Calculated properties

* ullmannite-type IrSbSe: HSE06 highest Γ-point phonon frequency without LO–TO splitting (HSE06) 247 cm-1, Raman scattering efficiency of the strongest peak in the 150–450 cm⁻¹ range (HSE06) 1870.2 10⁻⁹ per cm and steradian, HSE06 differential Raman cross section per unit volume summed over all non-LO lines between 150 and 450 cm⁻¹ 3491.4 10⁻⁹ per cm and steradian, area of the most intense Raman band in the 150–450 cm⁻¹ range as a percentage of the full-spectrum area (HSE06) 42 %, HSE06 frequency of the most intense Raman mode in the 150–450 cm⁻¹ range 228 cm-1
* thorite (ThSiO4): HSE06 highest Γ-point phonon frequency without LO–TO splitting (HSE06) 928 cm-1, integrated molar absorption coefficient of the strongest IR line at the HSE06 level 2430 km/mol per formula unit, summed intensity of all IR-active modes per unit volume with the HSE06 hybrid functional 72.96 km/mol per Å³, fraction of the total IR intensity in the strongest line (HSE06) 41 %, HSE06 frequency of the most intense IR mode 832 cm-1